compound & space group & case & method & remark & result \\
\hline
N$_6$Zn & C2 & (20$\bar{1}$) face & r2SCAN+rVV10 & a learned potential puts a cut that couldn't be used 0.05 J/m² lower & surface electron affinity (semilocal DFT) 2.97 eV; surface semilocal IP 6.83 eV \\
AlFe$_4$Zr & F$\bar{4}$3m & - & PBEsol, at 300 K with vibrations & - & finite-temperature volume V at 300 K (DFT-PBEsol, vibrations included) 12.88 A^3/atom \\
CoGd$_6$Te$_2$ & P$\bar{6}$2m & - & r2SCAN+rVV10 & - & N(E$_F$) 0.80 per eV per atom \\
Bi$_6$O$_8$S & R$\bar{3}$ & - & r2SCAN meta-GGA & - & ε(0) 32.6 \\